Computed values

ordered Ni2Ge0.5Si0.5 (space group Pnma) was studied in r²SCAN, where its unit-cell volume (24 atoms) equals 274.8 Å³.
Within SevenNet-l3i5 (machine-learned potential), Au2 O3 (space group Fdd2) is found to have a volume of the conventional unit cell of 562.2 Å³ and a number of formula units Z of 8.